First-principles data

TlAgF4 (space group #14); derived from G₀W₀@HSE06; widening of HSE06's gap by G0W0: 1.48 eV
Rb3S2F (space group R-3c); derived from G₀W₀@HSE06; widening of HSE06's gap by G0W0: 1.73 eV
Cs10CrAs14O4I2 (space group #1), start: HSE06; derived from G₀W₀@HSE06; widening of HSE06's gap by G0W0: 1.16 eV
Ag2CrCO2F6 (space group #2), start: HSE06; derived from spin-polarised G₀W₀@HSE06; widening of HSE06's gap by G0W0: 1.51 eV